First-principles data

compound, symmetry, case, theory, remark, result
alpha-aluminum(III) oxide, #167, "vacancy on the Al sublattice, in the growth that favours it most", r2SCAN with HSE06 band edges, further charges may be stable, formation energy with Fermi level at valence band top (charge -2) 9.66 eV; formation energy with Fermi level at valence band top (charge -3) 13.05 eV
RhScCa3O6, #167, at 300 K, DFT (r2SCAN), -, frequency below which heat is carried (50%) 101 cm-1; frequency below which heat is carried (90%) 294 cm-1
Ge4SiC, #119, "Al on the Ge site (next to 2 C and 2 Ge), 1 in 20", DFT-LDA, -, substitution energy -0.64 eV
CrGeWO6, P42nm, at 600 K, r2SCAN+U, -, cubic forces at classical thermal displacements percent of harmonic 18; four phonon percent of heat carrying phonons scattering 5; tunnelling percent of conductivity 6
SnRbSbI6, #149, -, r2SCAN+rVV10, -, nearest neighbours (Sb–I) 3.04 Å; nearest neighbours (Sn–I) 3.17 Å; nearest neighbours (Rb–I) 3.58 Å
Y2CuS4, P21/c, -, DFT (r2SCAN), -, electron density of states mass 3.3 m_e; effective density of conduction states at 300 K 1.5e+20 per cm³; distance to the next conduction band 0.00 eV; hole mass 2.5 m_e; hole density of states mass 3.8 m_e; effective density of valence states at 300 K 1.9e+20 per cm³
PtRb2C2, #164, -, r2SCAN shifted to the HSE06 gap+SOC, -, refractive index at long wavelengths 2.54; electronic permittivity 6.47; refractive index at 589 nm 3.26; birefringence at long wavelengths 1.498; birefringence at 589 nm 2.839; onset of direct absorption at 1 per μm 1.49 eV
Pd8Nb2Ta, #12, -, DFT (r2SCAN), -, states at the Fermi level 0.69 per eV per atom
Pd6Y2B, #225, -, DFT (r2SCAN), -, permittivity at 633 nm (ε1) 2.3; permittivity at 633 nm (ε2) 20
C2H10N2O6P2Zn2, #14, -, r2SCAN+rVV10, -, hole mass (at 16° from the normal to the bc plane) 2.8 m_e; hole mass (along b) 5.8 m_e; hole mass (at 16° from c) 6.7 m_e
CaBa2S3, #71, -, DD-r2SCANH, -, calculated band gap 3.67 eV
Cd3TeS2, #43, -, r2SCAN+rVV10, -, electron density of states mass 0.13 m_e; effective density of conduction states at 300 K 1.1e+18 per cm³; distance to the next conduction band 1.59 eV; hole mass 0.87 m_e; hole density of states mass 0.96 m_e; effective density of valence states at 300 K 2.4e+19 per cm³
AlPdLa, #62, -, DFT (r2SCAN), -, field gradient Vzz (La) 10.5 ×10²¹ V/m²; field gradient's asymmetry (La) 0.04; quadrupole coupling size (La) 52.5 MHz; highest NQR line (La) 11.3 MHz; field gradient Vzz (Pd) 16.7 ×10²¹ V/m²; field gradient's asymmetry (Pd) 0.04
MnPb2SrCl8, #10, -, r2SCAN+U+rVV10, -, field gradient Vzz (Sr) 4.47 ×10²¹ V/m²; field gradient's asymmetry (Sr) 0.49; quadrupole coupling size (Sr) 32.9 MHz; highest NQR line (Sr) 5.38 MHz; field gradient Vzz (Pb) 3.36 ×10²¹ V/m²; field gradient's asymmetry (Pb) 0.69
V3SiC, Cmcm, -, r2SCAN+rVV10, -, formation energy -0.65 eV per atom
NaK5O2Br2, #38, -, hybrid DFT (HSE06), -, calculated band gap 2.50 eV
TaLaMg2Se6, #148, -, DFT (PBEsol), -, hole mass (harmonic mean over directions) 0.229 m_e; shear modulus (Hill average) 25.80 GPa; Young's modulus (Hill average) 66.48 GPa; elastic constant C11 75.71 GPa; elastic constant C12 30.31 GPa
Si2Te3S, #8, -, HSE06+SOC, -, undoped Seebeck coefficient with scattering by density of states (900 K) -773 μV/K
IrVGe, #216, -, DFT (r2SCAN), -, mean phonon frequency (V) 261 cm-1; mean phonon frequency (Ir) 145 cm-1; mean phonon frequency (Ge) 200 cm-1
Ba2Ni2Au, Immm, -, DFT (r2SCAN), -, mean Bader charge (Ba) 1.10 e; mean Bader charge (Ni) -0.57 e; mean Bader charge (Au) -1.06 e
SiBr2Cl, C2/m, -, perturbation theory (r2SCAN), -, "electronic permittivity, as AMSET was given it 2.9"
IrCrCaO6, #163, -, DFT (r2SCAN), -, mean spins with what they induce (Cr) 1.56 μB; mean spins with what they induce (Ir) 2.17 μB
C16H18Br2N2NiO2S4, #2, -, r2SCAN+rVV10, -, electron density of states mass 6.1 m_e; effective density of conduction states at 300 K 3.8e+20 per cm³; distance to the next conduction band of its spin 0.01 eV; distance to the conduction bottom of the other spin 0.01 eV; hole mass 12 m_e; hole density of states mass 5.1 m_e
Pt14NbHf, #65, -, DFT (r2SCAN), -, volume 15.6 Å³ per atom
Zn2SnO4, P4122, -, TASK, -, calculated excess of the least direct gap over the band gap in TASK 0.00 eV
SnAg2BaTeS3, #1, -, r2SCAN+rVV10, -, highest phonon frequency 363 cm-1; highest longitudinal phonon frequency at gamma 363 cm-1; mean phonon frequency 138 cm-1; Debye temperature of the mean phonon frequency 264 K; widest phonon gap 49 cm-1; zero point energy 25.6 meV/atom
KSr2Cd2Sb3, Pnma, -, hybrid DFT (HSE06), -, calculated band gap 0.66 eV
P4_2/mnm IrO2(110) deposited on I4_1md NbAs(001), -, -, r2SCAN+rVV10, -, shortest distance across 1.89 Å
Cr(110)/Ca-ended CaZrO3(010) (orthorhombic perovskite type) interface, -, -, r2SCAN+rVV10, this method failed a lab check: a work of adhesion's change between two substrates, work of separation 1.33 J/m²; work of adhesion (at most twice the metal's surface energy) 1.33 J/m²; contact angle 125 degrees
KBSe3, Cc, -, r2SCAN+rVV10, -, electron mass (at 12° from the normal to the ab plane) 0.94 m_e; electron mass (at 12° from a) 2.0 m_e; electron mass (along b) 4.9 m_e
Al3PSb2, #156, +0.8% uniaxial strain along [0001], DFT (PBEsol), -, lowest optical phonon at the zone centre (negative if imaginary) 35.29 cm⁻¹; mean lattice thermal conductivity at 300 K 18.83 W/(m K); lattice thermal conductivity across the c axis at 300 K 21.34 W/(m K); mean lattice thermal conductivity at 300 K with a single isotope of each element 19.07 W/(m K)
barium hexafluoronickelate(IV) (BaNiF6), #166, +1.5% biaxial strain in the (0001) plane, hybrid DFT (HSE06), -, calculated band gap 4.00 eV